First-principles data

Within DFT-r2SCAN, orthorhombic BaAg3F6 [Cmmm, No. 65] is found to have a field gradient Vzz (Ba) of 3.53 ×10²¹ V/m², a field gradient's asymmetry (Ba) of 0.12, a quadrupole coupling size (Ba) of 20.1 MHz and a highest NQR line (Ba) of 10.1 MHz. Zr3N4 [Fd-3m] was studied in DFT-r2SCAN, where its field gradient Vzz (N) equals -0.12 ×10²¹ V/m², its field gradient's asymmetry (N) equals 0.00, its quadrupole coupling size (N) equals 0.059 MHz and its highest NQR line (N) equals 0.045 MHz. Within DFT-r2SCAN, monoclinic Ag2(HF)2(HF2)F2 [C2/c, No. 15] is found to have a field gradient Vzz (Ag) of -8.03 ×10²¹ V/m² and a field gradient's asymmetry (Ag) of 0.66. perovskite gadolinium indate was studied in DFT-r2SCAN, where its field gradient Vzz (Gd) equals -20.2 ×10²¹ V/m², its field gradient's asymmetry (Gd) equals 0.70, its quadrupole coupling size (Gd) equals 622 MHz, its highest NQR line (Gd) equals 335 MHz, its field gradient Vzz (In) equals 4.02 ×10²¹ V/m² and its field gradient's asymmetry (In) equals 0.75. tetragonal Fe3VSe4 [P-4, No. 81] was studied in DFT-r2SCAN, where its field gradient Vzz (V) equals -0.088 ×10²¹ V/m², its field gradient's asymmetry (V) equals 0.00, its quadrupole coupling size (V) equals 0.111 MHz, its highest NQR line (V) equals 0.024 MHz, its field gradient Vzz (Se) equals -5.22 ×10²¹ V/m² and its field gradient's asymmetry (Se) equals 0.22. Within DFT-r2SCAN, Zr6CoAu2 [P-62m] is found to have a field gradient Vzz (Co) of 6.74 ×10²¹ V/m², a field gradient's asymmetry (Co) of 0.00, a quadrupole coupling size (Co) of 68.5 MHz and a highest NQR line (Co) of 14.7 MHz. Within r2SCAN+U, rhombohedral TlFe(SeO4)2 [R-3, No. 148] is found to have a field gradient Vzz (Tl) of 9.00 ×10²¹ V/m², a field gradient's asymmetry (Tl) of 0.00, a field gradient Vzz (Fe) of -0.72 ×10²¹ V/m², a field gradient's asymmetry (Fe) of 0.02, a field gradient Vzz (Se) of -6.05 ×10²¹ V/m² and a field gradient's asymmetry (Se) of 0.00. Within DFT-r2SCAN, monoclinic SrPbGeO5 [C2/c, No. 15] is found to have a field gradient Vzz (Ge) of 2.51 ×10²¹ V/m², a field gradient's asymmetry (Ge) of 0.56, a quadrupole coupling size (Ge) of 11.9 MHz and a highest NQR line (Ge) of 1.93 MHz. monoclinic Mg2NbPt3Bi3 [Cc, No. 9] was studied in DFT-r2SCAN, where its field gradient Vzz (Nb) equals -0.73 ×10²¹ V/m², its field gradient's asymmetry (Nb) equals 0.50, its quadrupole coupling size (Nb) equals 5.67 MHz and its highest NQR line (Nb) equals 0.925 MHz. WAlB4 [Immm] was studied in DFT-r2SCAN, where its field gradient Vzz (B) equals 0.88 ×10²¹ V/m², its field gradient's asymmetry (B) equals 0.42, its quadrupole coupling size (B) equals 0.860 MHz and its highest NQR line (B) equals 0.442 MHz. Within r2SCAN+U, tetragonal FeCr2O4 (iron chromite) [I41/amd, No. 141] is found to have a field gradient Vzz (Fe) of 19.2 ×10²¹ V/m², a field gradient's asymmetry (Fe) of 0.00, a field gradient Vzz (Cr) of -1.79 ×10²¹ V/m², a field gradient's asymmetry (Cr) of 0.37, a quadrupole coupling size (Cr) of 6.48 MHz and a highest NQR line (Cr) of 3.31 MHz. Within DFT-r2SCAN, monoclinic YAu3Si2 [C2/m, No. 12] is found to have a field gradient Vzz (Y) of 2.16 ×10²¹ V/m² and a field gradient's asymmetry (Y) of 0.98. rhombohedral BaMg4AgZn2 [R-3m, No. 166] was studied in DFT-r2SCAN, where its field gradient Vzz (Zn) equals 0.39 ×10²¹ V/m², its field gradient's asymmetry (Zn) equals 0.00, its quadrupole coupling size (Zn) equals 1.16 MHz and its highest NQR line (Zn) equals 0.348 MHz. Within r2SCAN+rVV10, monoclinic Cs8O3Cl2 [C2/m, No. 12] is found to have a field gradient Vzz (Cl) of 0.39 ×10²¹ V/m², a field gradient's asymmetry (Cl) of 0.32, a quadrupole coupling size (Cl) of 0.779 MHz and a highest NQR line (Cl) of 0.396 MHz. orthorhombic SnWO4 (tin tungstate) [Pnna, No. 52] was studied in DFT-r2SCAN, where its field gradient Vzz (Sn) equals -17.3 ×10²¹ V/m², its field gradient's asymmetry (Sn) equals 0.00, its field gradient Vzz (W) equals -28.2 ×10²¹ V/m² and its field gradient's asymmetry (W) equals 0.18. hexagonal ScRuGa [P-62m, No. 189] was studied in DFT-r2SCAN, where its field gradient Vzz (Sc) equals 1.66 ×10²¹ V/m², its field gradient's asymmetry (Sc) equals 0.10, its quadrupole coupling size (Sc) equals 8.86 MHz, its highest NQR line (Sc) equals 1.90 MHz, its field gradient Vzz (Ga) equals 6.89 ×10²¹ V/m² and its field gradient's asymmetry (Ga) equals 0.46. tetragonal LaCo2Al2B [P4/mmm, No. 123] was studied in DFT-r2SCAN, where its field gradient Vzz (B) equals 1.71 ×10²¹ V/m², its field gradient's asymmetry (B) equals 0.00, its quadrupole coupling size (B) equals 1.68 MHz and its highest NQR line (B) equals 0.838 MHz. Within DFT-r2SCAN, trigonal SrRhSbO6 [P312, No. 149] is found to have a field gradient Vzz (Sb) of 4.96 ×10²¹ V/m², a field gradient's asymmetry (Sb) of 0.00, a quadrupole coupling size (Sb) of 65.1 MHz, a highest NQR line (Sb) of 19.5 MHz, a field gradient Vzz (O) of 7.45 ×10²¹ V/m² and a field gradient's asymmetry (O) of 0.93. Ag2NiO3 [P-3m1] was studied in r2SCAN+U, where its field gradient Vzz (Ag) equals -2.92 ×10²¹ V/m², its field gradient's asymmetry (Ag) equals 0.00, its field gradient Vzz (Ni) equals -0.50 ×10²¹ V/m², its field gradient's asymmetry (Ni) equals 0.00, its quadrupole coupling size (Ni) equals 1.96 MHz and its highest NQR line (Ni) equals 0.982 MHz. orthorhombic GdIn [Pmmm, No. 47] was studied in DFT-r2SCAN, where its field gradient Vzz (Gd) equals 1.00 ×10²¹ V/m², its field gradient's asymmetry (Gd) equals 0.96, its quadrupole coupling size (Gd) equals 30.6 MHz, its highest NQR line (Gd) equals 17.5 MHz, its field gradient Vzz (In) equals -15.0 ×10²¹ V/m² and its field gradient's asymmetry (In) equals 0.00. K3GaCl6 [Cmc21] was studied in r2SCAN+rVV10, where its field gradient Vzz (Ga) equals -1.99 ×10²¹ V/m², its field gradient's asymmetry (Ga) equals 0.43, its quadrupole coupling size (Ga) equals 8.23 MHz and its highest NQR line (Ga) equals 4.24 MHz. trigonal NiFeIrO6 [P-31c, No. 163] was studied in r2SCAN+U, where its field gradient Vzz (O) equals 5.24 ×10²¹ V/m², its field gradient's asymmetry (O) equals 0.80, its quadrupole coupling size (O) equals 3.24 MHz and its highest NQR line (O) equals 0.887 MHz. monoclinic La2Cr2Ge2N [C2/m, No. 12] was studied in DFT-r2SCAN, where its field gradient Vzz (N) equals -0.56 ×10²¹ V/m², its field gradient's asymmetry (N) equals 0.11, its quadrupole coupling size (N) equals 0.275 MHz and its highest NQR line (N) equals 0.214 MHz. Within r2SCAN+rVV10, triclinic C14H13BrClN3O3 [P-1, No. 2] is found to have a field gradient Vzz (Br) of 76.6 ×10²¹ V/m², a field gradient's asymmetry (Br) of 0.12, a quadrupole coupling size (Br) of 572 MHz, a highest NQR line (Br) of 287 MHz, a field gradient Vzz (Cl) of 35.2 ×10²¹ V/m² and a field gradient's asymmetry (Cl) of 0.08.